Computed values

Q: What does r2SCAN + SOC give for mobile holes (h⁺) in TaP (#109) (remark: The undoped crystal's own electrons and holes change the coefficient by 10 μV/K or more up to 10²⁰ per cm³ at 300 K, up to 10²⁰ at 600 K and up to 10²¹ at 900 K, and the second set's often at heavier doping and lower temperature too. Those values, of which some even have their sign reversed, hang on the overlap, and on giving electrons and holes the same relaxation time. r2SCAN can close a real gap. HSE06 gives these bands no gap)?
A: The thermoelectric power at 900 K and a carrier density of 1e+18 cm⁻³ is -22 μV/K, the thermoelectric power at 900 K and a carrier density of 1e+19 cm⁻³ is -19 μV/K, the thermoelectric power at 900 K and a carrier density of 1e+20 cm⁻³ is 4 μV/K and the thermoelectric power at 900 K and a carrier density of 1e+21 cm⁻³ is 72 μV/K.

Q: What does r²SCAN give for YMgSn2 (#121)?
A: The calculated density is 5.82 g cm⁻³, the E_hull (compound itself excluded from the hull) is -7 meV/atom, the cohesive energy per atom is 3.65 eV/atom and the Fermi-level density of states is 0.19 per eV per atom.

Task: estimate the r²SCAN result for Sc5Te3 (#193).
Answer: D(EF) 0.55 per eV per atom

Q: What does r2SCAN+rVV10 give for Ca2YbSbBr3 (#123)?
A: The average Bader charge of Ca is 1.49 e, the average Bader charge of Yb is 1.47 e, the average Bader charge of Sb is -1.93 e and the average Bader charge of Br is -0.84 e.

Task: estimate the r2SCAN+rVV10 result for MgI2(01-11)/Sr2NI(10-11), lattice match 2.
Answer: interfacial work of separation 0.345 J/m², shortest distance across the interface 2.81 angstrom and dipole-induced potential shift at the interface -0.247 eV

Q: What does mBEEF give for Pt12AlSi3 (#123)?
A: The mean atomic volume is 14.0 Å^3/atom.

Q: What does r2SCAN+rVV10 give for ScAl3(111)/TeO2(101)?
A: The shortest distance across the interface is 1.78 angstrom and the dipole-induced potential shift at the interface is 0.97 eV.

Q: What does HSE give for LiAg2PdCl6 (#1)?
A: The calculated band gap is 1.60 eV.